First-principles data

ZnGeN2 (#166), +1.2% biaxial strain parallel to (0001)
functional: RPBE
direction-averaged hole mass m_h (harmonic mean): 0.660 m0
E(ε) − E(0): 3.960 meV/atom
mean in-plane stress (negative in compression): 5.276 GPa

anatase TiO2 (#141), +2% biaxial strain parallel to (001)
functional: DFT (r2SCAN)
direction-averaged hole mass m_h (harmonic mean): 1.430 m0
E(ε) − E(0): 8.632 meV/atom
mean in-plane stress (negative in compression): 6.098 GPa
experimental value: unstrained TiO2 (anatase, I41/amd): hole mass = 0.8 m_e (298 K)

Al4Ga2As3Sb3 (#6)
functional: DFT (PBEsol)
direction-averaged hole mass m_h (harmonic mean): 0.126 m0
modulus of rigidity (Hill average): 34.05 GPa
polycrystalline Young's modulus (Hill): 86.00 GPa
ν_VRH: 0.263
empirical Vickers hardness estimate: 5.141 GPa
longitudinal wave velocity of the polycrystalline aggregate: 4.854 km s⁻¹

Al3PAs2 (#119)
functional: DFT (r2SCAN)
direction-averaged hole mass m_h (harmonic mean): 0.298 m0

indium gallium phosphide InGaP2 (#156), keeping the InAlP2 lattice
functional: r2SCAN+rVV10
direction-averaged hole mass m_h (harmonic mean): 0.244 m0

cubic CaF2, -3% biaxial strain parallel to (001)
functional: r2SCAN+rVV10
direction-averaged hole mass m_h (harmonic mean): 1.836 m0

iridium phosphide IrP2 (#14)
functional: DFT (r2SCAN)
direction-averaged hole mass m_h (harmonic mean): 0.432 m0

lanthanum scandium oxide LaScO3 (#156)
functional: mBJ
direction-averaged hole mass m_h (harmonic mean): 2.295 m0